Simulation summary

Formula & Symmetry & System & Method & Remark & Result \\
\hline
Y2O3 & - & O migration by the vacancy mechanism, bixbyite, charge +2 & CCSD(T) embedded in RPA+ & not checked against measurements & migration barrier (one hop, over the second shortest distance, 2.93 Å) 1.24 eV \\
Ti$_4$Sn(PO$_4$)$_6$ & R-3, no. 148 & - & r2SCAN meta-GGA & - & shear modulus 55.2 GPa; Young's modulus 131 GPa; Poisson ratio 0.19; density 3.21 g/cm³; hydrostatic bulk modulus 64.5 GPa; universal anisotropy index 0.67 \\
SrCa2Zn2P4 & C2/m & - & DFT (PBEsol) & - & formation energy -0.87 eV/atom \\
KCu5V3O13 & P-1 & - & Meep, on r2SCAN+U with the gap of HSE06 & - & wire-grid extinction ratio at 193 nm 33.9 dB; wire-grid transmittance at 193 nm 28 % \\